| formula | symmetry | functional | result |
|---|---|---|---|
| Cr<sub>2</sub>MoO<sub>9</sub> | Cmmm, no. 65 | DFT (PBEsol) | conventional cell volume (Z = 2) 321.5 Å³ |
| MoReSe<sub>4</sub> | P-6m2, no. 187 | PBE+D3(BJ) | conventional cell volume (6 atoms) 116.5 Å³ |
| TaRh<sub>3</sub>Ge<sub>3</sub> | Cmcm, no. 63 | DFT (r2SCAN) | conventional cell volume (28 atoms) 420.6 Å³ |
| ThTc<sub>2</sub>H<sub>6</sub> | Pnma, no. 62 | hybrid DFT (HSE06) | conventional cell volume (36 atoms) 306.4 Å³ |
| Hg<sub>2</sub>ZnS<sub>3</sub> | Cmc2<sub>1</sub>, no. 36 | hybrid DFT (HSE06) | conventional cell volume 569.9 Å³; number of atoms in the cell 24 |
| dipotassium diselenide | P6<sub>3</sub>/mmc, no. 194 | Hartree-Fock | conventional cell volume (8 atoms) 313.8 Å³; volume per atom 39.22 Å³ |
| Au<sub>2</sub>InGaO<sub>4</sub> | P-6m2, no. 187 | DFT (r2SCAN) | conventional cell volume 213.5 Å³; number of formula units Z 2 |
| Zr2Pd3Si | R-3m | DFT (r2SCAN) | conventional cell volume (hexagonal axes, Z = 3) 298.3 Å³ |
| Mg<sub>4</sub>ZnS<sub>4</sub>Se | R3m, no. 160 | DFT (r2SCAN) | conventional cell volume (hexagonal axes) 681.6 Å³; number of formula units Z 3 |
| Mg<sub>3</sub>Rh<sub>3</sub>In | R-3m, no. 166 | r²SCAN+SOC | conventional cell volume (hexagonal axes, 21 atoms) 360.0 Å³ |
| CaPt<sub>4</sub>Ge<sub>2</sub> | P4<sub>2</sub>/mnm, no. 136 | DFT (r2SCAN) | conventional cell volume (14 atoms) 241.6 Å³ |
| Ca<sub>3</sub>Ru<sub>2</sub>Au | P4/mmm, no. 123 | DFT (PBEsol) | conventional cell volume 125.5 Å³; number of atoms in the cell 6 |